Simulation summary

Q: What does SevenNet-l3i5 (machine-learned potential) give for La₂PtAuZn₄ (space group No. 38)?
A: The unit cell volume is 328.7 Å³ and the number of formula units Z is 2.

Q: What does r²SCAN give for Zn2SnSiAs4 (space group Ama2)?
A: The unit cell volume is 752.8 Å³ and the number of atoms in the cell is 32.

Task: estimate the r2SCAN+SOC result for NbMoInC (space group No. 164).
Answer: volume of the unit cell 121.7 Å³ and number of atoms in the cell 8

Q: What does LDA give for LiAuH₂ (space group No. 166)?
A: The unit cell volume (hexagonal axes) is 116.8 Å³ and the number of atoms in the cell is 12.